Computed values

compound; space group; system; theory; remark; hole mass (harmonic mean over directions) [m_e]
Ag2ScAlO4; P-3m1; 1 + 1 superlattice; SCAN; doubtful; 0.781